DFT results

| compound | space group | theory | result |
|---|---|---|---|
| CoAl3 | P63/mmc | PET-OMat-S (machine-learned potential) | volume of the conventional unit cell 113.2 Å³; number of atoms in the cell 8 |
| TiTa<sub>2</sub>Si<sub>6</sub> | C222, no. 21 | r2SCAN meta-GGA | unit cell volume 257.0 Å³; number of formula units Z 2 |
| ScAgAlSn | Pmmm, no. 47 | OFR2 | unit-cell volume (4 atoms) 76.10 Å³; volume per atom 19.03 Å³ |
| YCo<sub>3</sub>B<sub>2</sub> | P6/mmm, no. 191 | RPBE | conventional cell volume (6 atoms) 66.72 Å³ |
| W<sub>7</sub>Ge<sub>2</sub> | I4/mmm, no. 139 | r2SCAN meta-GGA | conventional cell volume (Z = 2) 280.4 Å³; volume per atom 15.58 Å³ |
| ordered CdSe<sub>0.5</sub>Te<sub>0.5</sub> | Pmc2<sub>1</sub>, no. 26 | r2SCAN meta-GGA | unit-cell volume 255.7 Å³; number of atoms in the cell 8 |
| SrBi<sub>3</sub>Te<sub>4</sub> | Pm-3m, no. 221 | r2SCAN+rVV10 | volume of the unit cell (Z = 1) 273.6 Å³ |
| HgGa<sub>2</sub>S<sub>2</sub> | R-3m, no. 166 | r2SCAN+rVV10 | unit cell volume (hexagonal axes) 354.1 Å³; number of formula units Z 3; volume per atom 23.61 Å³ |
| Ba3Au3Zn | Imm2 | r2SCAN meta-GGA | cell volume V (Z = 2) 443.8 Å³ |
| ZnGa2SiAs4 | I-42m | HSE06+D3 | cell volume V 342.7 Å³; number of atoms in the cell 16; volume per atom 21.42 Å³ |
| Ir3RuSe8 | R-3 | r2SCAN meta-GGA | cell volume V (hexagonal axes, Z = 3) 658.1 Å³; volume per atom 18.28 Å³ |
| InGaO3 | R32 | RPBE | unit cell volume (hexagonal axes) 364.4 Å³; number of formula units Z 6 |
| IrRe<sub>3</sub> | Pm-3m, no. 221 | HSE06 hybrid DFT | conventional cell volume (4 atoms) 56.96 Å³; volume per atom 14.24 Å³ |
| La<sub>2</sub>Co<sub>2</sub>Ge | R-3m, no. 166 | HSE06 hybrid DFT | volume of the conventional unit cell (hexagonal axes) 383.7 Å³; number of formula units Z 3 |
| LuNi<sub>3</sub>Si<sub>2</sub> | P6/mmm, no. 191 | DFT (PBE) | unit cell volume (6 atoms) 82.26 Å³; volume per atom 13.71 Å³ |
| CaBe5P4 | P-3m1 | PET-OMat-S (machine-learned potential) | unit-cell volume (Z = 1) 140.7 Å³ |
| PbSi<sub>9</sub> | C2, no. 5 | DFT (PBEsol) | unit-cell volume 331.2 Å³; number of formula units Z 2 |
| YCrBr6 | C2 | r2SCAN+U+rVV10 | unit cell volume (16 atoms) 486.4 Å³; volume per atom 30.40 Å³ |
| Pr<sub>3</sub>InO | Pm-3m, no. 221 | r2SCAN meta-GGA | volume of the conventional unit cell (Z = 1) 126.5 Å³ |
| EuPt<sub>5</sub> | P6/mmm, no. 191 | PET-OMat-S (machine-learned potential) | unit cell volume 112.9 Å³; number of atoms in the cell 6 |
| LaRh3Sn2 | P6mm | r2SCAN meta-GGA | cell volume 121.9 Å³; number of formula units Z 1; volume per atom 20.32 Å³ |
| TaGeC<sub>2</sub> | P6<sub>3</sub>mc, no. 186 | PET-MAD-S 1.6 (machine-learned potential) | volume of the conventional unit cell (8 atoms) 105.6 Å³; volume per atom 13.20 Å³ |
| antifluorite K<sub>2</sub>Se | - | HSE06 hybrid DFT | unit cell volume (Z = 4) 457.2 Å³ |
| LiBi<sub>4</sub>Ta<sub>3</sub>O<sub>14</sub> | C2/c, no. 15 | MACE-MPA-0 (machine-learned potential) | volume of the unit cell (88 atoms) 1230 Å³ |
| CrTiO<sub>4</sub> | I4<sub>1</sub>md, no. 109 | r2SCAN+U | unit cell volume 239.3 Å³; number of formula units Z 4 |
| Ba<sub>5</sub>SrS<sub>2</sub>Se<sub>4</sub> | C2/m, no. 12 | BEEF-vdW | cell volume (24 atoms) 847.7 Å³ |
| PrAgAs<sub>2</sub> | Pnma, no. 62 | r2SCAN meta-GGA | unit cell volume 356.6 Å³; number of formula units Z 4; volume per atom 22.29 Å³ |
| Co2MnIn | Fm-3m | r2SCAN meta-GGA | unit cell volume 216.5 Å³; number of formula units Z 4; volume per atom 13.53 Å³ |
| Na<sub>2</sub>LiSc<sub>3</sub>S<sub>6</sub> | P2/m, no. 10 | DFT (PBEsol) | conventional cell volume 214.8 Å³; number of formula units Z 1 |
| Pt<sub>2</sub>HfAl | P6<sub>3</sub>/mmc, no. 194 | r2SCAN meta-GGA | unit cell volume (8 atoms) 135.4 Å³; volume per atom 16.93 Å³ |
| CaZnOS | P6<sub>3</sub>mc, no. 186 | r2SCAN meta-GGA | volume of the unit cell (Z = 2) 138.1 Å³ |
| CuCrBr4 | P2/m | rVV10 | cell volume (6 atoms) 149.0 Å³; volume per atom 24.83 Å³ |